Computed values

compound	space group	functional	conventional cell volume [Å³]	number of atoms in the cell
CoPtGeSi	P21	MACE-MPA-0 (machine-learned potential)	112.3	8